{"formula": "orthorhombic FeSO4·2H2O", "sg": "Pccn, no. 56", "xc": "r²SCAN+U", "net spin moment [μB per atom]": 0.00}
{"formula": "monoclinic Sn2TiIn3O6", "sg": "C2/m, no. 12", "case": "C2/m atomic arrangement with 56% mixed pairs", "xc": "vdW-DF2", "average DOS within approximately ±0.4 eV of the Fermi level [states/eV per atom]": 0.192}
{"formula": "tetragonal RaCoCm2S5", "sg": "I4/mcm, no. 140", "xc": "r2SCAN", "ΔEf [eV atom⁻¹]": -1.91}
{"formula": "monoclinic AlAuS2", "sg": "C2/c, no. 15", "xc": "r²SCAN+rVV10", "5d orbital population per Au atom (occupied states)": 9.6, "occupied Au 5d band centre relative to the VBM [eV]": -2.53, "3p orbital population per Al atom (occupied states)": 1.6, "3p orbital population per S atom (occupied states)": 4.7, "occupied S 3p band centre relative to the VBM [eV]": -3.10}
{"formula": "monoclinic MoSr2O5", "sg": "C2, no. 5", "case": "external pressure of 6 GPa", "xc": "PBEsol", "lowest optical-branch frequency at the BZ center (negative for an imaginary mode) [cm-1]": 124.7}
{"formula": "monoclinic Ga4TeS3", "sg": "Cm, no. 8", "case": "2D sheet, thickness of 2 layers", "xc": "r²SCAN+D3(BJ)", "energy of cleavage [J m-2]": 0.26}
{"formula": "orthorhombic Ni2Y3Ge7", "sg": "Cmmm, no. 65", "xc": "r2SCAN", "computed band-gap energy [eV]": 0.00}
{"formula": "triclinic Cd2PO5H", "sg": "P-1, no. 2", "xc": "r2SCAN", "nearest-neighbour H–O distance [Å]": 0.97, "nearest-neighbour P–O distance [Å]": 1.53, "nearest-neighbour Cd–O distance [Å]": 2.20}